Calculated properties

C10H4F3NO2S (space group P2_1/c, monoclinic), P = 2 GPa; r2SCAN+D3(BJ); maximum distance from F to its first-shell neighbors 1.353 Å; relative volume change -10.42 %